Dy₂MgTiO₆ in P2₁/c by DFT (PBEsol) -> bulk modulus B0 177 GPa
CuCr₄GeS₈ in F4̄3m by DFT (r2SCAN) -> bulk modulus B0 85 GPa
CaPtGe in P213 by DFT (PBEsol) -> bulk modulus B0 80 GPa
Ca₂CuFeO₃Se in P4/nmm by DFT (r2SCAN) -> bulk modulus B0 103 GPa
CdHg₂ZnSTe₃ in Amm2 by Stillinger-Weber (force field) -> bulk modulus B0 49 GPa
YAgPb in P63/mmc by SevenNet-0 (machine-learned potential) (remark: doubtful: it relaxed to a cell whose proportions differ from the given one's by over 8%) -> bulk modulus B0 67 GPa
CaScSn₆ in P4/mmm by PET-OMat-S (machine-learned potential) -> bulk modulus B0 48 GPa
CoAlS3 in Pnma by DFT (r2SCAN) -> bulk modulus B0 50 GPa
RuIn₂ in I4/mcm, on the lattice of RuSn2 by hybrid DFT (HSE06) -> bulk modulus B0 68 GPa
AgTeF₆ in P3̄1c by DFT (r2SCAN) -> bulk modulus B0 6 GPa
C₁₄H₁₀O₆U in C2/m by r²SCAN+rVV10 -> bulk modulus B0 16 GPa
Mn₃Sb₄(N₂H₄)₂(OH)₂S₈ in P1̄ by r²SCAN+rVV10 -> bulk modulus B0 31 GPa